- TaPd2 [Cmcm]: PBEsol+DMFT electronic specific-heat coefficient γ 3.831 mJ/(mol K²)
- CoCuAl [P2_1/m]: PBEsol+DMFT electronic specific-heat coefficient γ 32.85 mJ/(mol K²)